Calculated properties

At the r2SCAN level, Sr2Si5N8 (Pmn21, no. 31) (remark: signs depend on the cell's orientation) shows a piezoelectric modulus e15 of 0.15 C/m2, a piezoelectric modulus e24 of 0.11 C/m2, a piezoelectric modulus e31 of 0.07 C/m2, a piezoelectric modulus e32 of -0.05 C/m2 and a piezoelectric modulus e33 of -0.04 C/m2. At the r2SCAN level, BaSO3 (Pm) (remark: signs depend on the cell's orientation) shows a piezoelectric modulus e31 of 0.01 C/m2, a piezoelectric modulus e32 of 0.02 C/m2, a piezoelectric modulus e33 of -0.04 C/m2 and a piezoelectric modulus e35 of 0.27 C/m2. At the r2SCAN level, Zn2SnSiN4 (Pmn21, no. 31) (remark: signs depend on the cell's orientation) shows a piezoelectric modulus e15 of -0.36 C/m2, a piezoelectric modulus e24 of -0.39 C/m2, a piezoelectric modulus e31 of -0.54 C/m2, a piezoelectric modulus e32 of -0.51 C/m2 and a piezoelectric modulus e33 of 0.88 C/m2. At the r2SCAN+rVV10 and r2SCAN level, the magnesium cadmium zinc telluride Mg2CdZn2Te5 (I-4m2, no. 119) (remark: signs depend on the cell's orientation) shows a piezoelectric modulus e15 of -0.08 C/m2 and a piezoelectric modulus e31 of -0.05 C/m2.